DFT results

Compound & Symmetry & Functional & Result \\
\hline
Co3Pt2NiSi3 & P3m1 & r²SCAN & cell volume V 117.7 Å³; number of formula units Z 1 \\
CaMo2O4 & No. 227 & r2SCAN+U & unit cell volume (56 atoms) 764.4 Å³ \\